CdIn2Se4 (P-42m) by DFT (r2SCAN) → powder d 32.4 pm/V, largest d with pump and harmonic polarised alike 44.2 pm/V, Miller ratio 0.176 pm/V
SnGeSi4 (I-4m2), Ge_Si× center (next to 2 Ge and 2 Si), 30-atom cell, chemical potentials of the pure elements by PET-MAD-S 1.6 (machine-learned potential) → formation energy -0.04 eV
Ca(AsF6)2 (P-4m2) by HSE06+D3 → calculated band gap 8.21 eV
TiCu2KCl8 (P-1) by r²SCAN+U+rVV10 → mean field temperature 265 K, Curie Weiss temperature 233 K, magnon bandwidth 531 meV, fastest magnon speed 15 km/s
Cu4CsS3 (P4/mmm) by DFT (r2SCAN) → bulk modulus 51 GPa
AuAgLa2 (P21/m) by DFT (r2SCAN) → reflectance (450 nm) 46 %, reflectance (550 nm) 59 %, reflectance (633 nm) 62 %, reflectance (650 nm) 63 %
1T-TiS2 (P-3m1), Ta on Ti's site, in the growth that favours it most by r²SCAN+rVV10 with HSE06 band edges → formation energy with Fermi level in mid gap -0.09 eV
SnTi3C (Cmcm) by DFT (r2SCAN) (remark: metallic, and in good metals electrons carry most of the heat) → bulk over shear modulus 1.62, longitudinal sound speed 6.57 km/s, transverse sound speed 3.83 km/s, mean sound speed 4.25 km/s, Debye temperature 508 K, minimum lattice thermal conductivity 1.3 W/(m K)
Al3La5Sr (P63/mcm) by DFT (r2SCAN) → interband ε2 (3 eV) 8.3, interband ε2 (5 eV) 4.7
Bi3MnO6 (Cmc21) by r²SCAN+U → field gradient Vzz (Mn) 2.24 ×10²¹ V/m², field gradient's asymmetry (Mn) 0.02, quadrupole coupling size (Mn) 17.9 MHz, highest NQR line (Mn) 5.36 MHz
Ag3YP2S8 (C2/c) by hybrid DFT (HSE06) → formation energy -0.67 eV per atom
Pd5Ti3 (P4/mmm), ε_[100] = -1.2%, uniaxial by DFT-PBEsol → density of states within about 0.2 eV of the Fermi level 0.680 states/eV per atom, energy relative to the unstrained cell 0.366 meV/atom, uniaxial stress, positive in tension -0.515 GPa
CmPd3 (Pm-3m) by AM05 → largest spin moment on one atom 6.683 μB
Nb2NiTe2O10 (P-1) by r²SCAN+U → shear modulus 55.3 GPa, Young's modulus 131 GPa, Poisson ratio 0.18, density 5.73 g/cm³, hydrostatic bulk modulus 67.4 GPa, universal anisotropy index 0.79
BiAg3O4 (P-43m) by AM05 → lowest optical phonon at the zone centre (negative if imaginary) 18.49 cm⁻¹
MgY3 (P4/mmm) by DFT (r2SCAN) → formation energy -0.03 eV per atom
Na2CsH3 (Immm) by MACE-MPA-0 (machine-learned potential) → bulk modulus 21 GPa
V4Ni2Rh3 (C2/m) by DFT (r2SCAN) → magnetic moment 0.00 μB per atom
TaScO4 (P2/m) by DFT (r2SCAN) (remark: doubtful: it includes the strain energy of another functional's geometry) → formation energy -3.23 eV per atom
Ir2RhFe3 (Cmmm) by DFT (r2SCAN) → shear modulus 93.2 GPa, Young's modulus 248 GPa, Poisson ratio 0.33, density 13.6 g/cm³, hydrostatic bulk modulus 243 GPa, universal anisotropy index 2.4
PtCs2O2 (I4/mmm) by r²SCAN+rVV10 → energy above hull 0.0 meV/atom, cohesive energy 3.87 eV/atom, density 6.10 g/cm³, formation energy with spin-orbit coupling -1.185 eV/atom
Pd5Zn2Sb (Fmm2) by DFT (r2SCAN) → plasma frequency 3.88 eV, rms Fermi velocity 5.14 ×10⁵ m/s, resistivity times mean free path 18.4 ×10⁻¹⁶ Ω m², lowest plasma frequency 3.25 eV, highest plasma frequency 4.44 eV, resistivity times mean free path along best axis 15.2 ×10⁻¹⁶ Ω m²
IrV6Sb (Pm-3) by DFT (r2SCAN) → elastic constant (C11) 381 GPa, elastic constant (C12) 129 GPa, elastic constant (C44) 79.8 GPa
Al2CoSc6 (P-62m) by DFT (r2SCAN) → formation energy -0.29 eV per atom